Compound & Symmetry & Case & Functional & Remark & Result \\
\hline
Mn$_3$O$_5$F & P$\bar{1}$ & - & HSE06 hybrid DFT & - & computed E$_g$ (one spin channel) 3.43 eV \\
Ca$_2$Pt$_2$Ga & C2/c & - & PBEsol+SOC & - & intraband plasma frequency Ω$_p$ 2.1 eV; rms Fermi velocity √⟨v_F²⟩ 0.32 ×10⁶ m/s; logarithmic moment ω$_{ln}$ of the Eliashberg function 13 meV; coupling-weighted RMS phonon energy 16 meV; EPC constant λ × second moment of the phonon energy ⟨ω²⟩ 61 meV²; energy below which phonons contribute 50% of the EPC constant λ 12 meV \\
4H-SiC & - & $\mathrm{Li_{Si}}$, site 2a at 0 0 0 & r2SCAN with HSE06 band edges & further charges may be stable & ZPL for capture of a valence-band hole (initial charge state -2) 1.76 eV; relaxation energy E$_{rel}$ (hole capture, initial charge -2) 0.23 eV; ⟨ħω⟩ (h⁺ capture, initial q = -2) 75 meV; lower bound on the electron–phonon coupling strength (Huang–Rhys S) for hole capture at defect charge -2 3.1; classical hole capture barrier from the configuration coordinate diagram (initial charge -2) 2.52 eV; luminescence band maximum for radiative capture of a hole by the defect with charge -2 1.53 eV \\
MnCo$_2$Ni$_8$ & C2/m & - & r2SCAN meta-GGA & - & slope of ln(magnetic moment) vs. ln(volume) 0.55; bulk modulus (K) 205 GPa \\
NaLi3Cu2Sn2 & P-4m2 & - & r2SCAN meta-GGA & - & bulk modulus B 52 GPa \\
Pt$_5$Cd & Cmmm & - & DFT (PBEsol) & - & lowest Γ-point phonon frequency excluding acoustic modes (imaginary reported as negative) 94.67 cm-1 \\
KAlHfSiN$_4$ & P2$_1$/m & - & r2SCAN+rVV10 & - & net magnetization 0.0 μB/atom \\
In4GaAs3Sb2 & R3m & - & PET-OMAD-S (machine-learned potential) & - & C$_{44}$ 20.09 GPa; Voigt-Reuss-Hill Poisson ratio ν$_{VRH}$ 0.296; empirical Vickers hardness estimate 3.333 GPa; aggregate compressional wave velocity V$_P$ 3.693 km s⁻¹; transverse acoustic velocity v$_T$ in polycrystalline form 1.988 km s⁻¹; elastic Debye temperature θ$_D$ 213.5 K \\
GaB2NSb2 & P3m1 & - & SevenNet-0 (machine-learned potential) & - & bulk modulus B 73 GPa \\
Ca2V2O7 & C2/m & interstitial H & r2SCAN with HSE06 band edges & - & ZPL for capture of a valence-band hole (initial charge state 0) 3.34 eV; relaxation energy E$_{rel}$ (hole capture, initial charge 0) 0.91 eV; luminescence band maximum for radiative capture of a hole by the defect with charge 0 2.43 eV; 300 K emission peak width (FWHM) for capture of a VBM hole by the 0 charge state 0.71 eV \\
Zr$_2$InSn & P4/mmm & $\mathrm{Tl_{In}}$, 1 in 8 & DFT (PBEsol) & - & DOS within ~0.4 eV of E$_F$ 0.561 states/eV per atom \\
Sc4AuC3 & P63/mmc & - & r2SCAN meta-GGA & - & elastic constant C$_{11}$ 199 GPa; elastic constant C$_{12}$ 88.3 GPa; elastic constant C$_{13}$ 81.0 GPa; elastic constant C$_{33}$ 195 GPa; elastic constant C$_{44}$ 55.7 GPa \\